DFT results

Formula & Symmetry & Method & Result \\
\hline
Mg8MoSn7Sb15Te & P1 & r²SCANh & cell volume 1093 Å³; number of formula units Z 1 \\
BONH2 & P-1 & HSE06+D3 & cell volume 83.10 Å³; number of formula units Z 2; volume per atom 8.310 Å³ \\
H2HgF4 & C2/m & rev-vdW-DF2 & unit cell volume (Z = 2) 169.4 Å³; volume per atom 12.10 Å³ \\
ReAl15C8 & P3m1 & r2SCAN & unit-cell volume 313.7 Å³; number of atoms in the cell 24 \\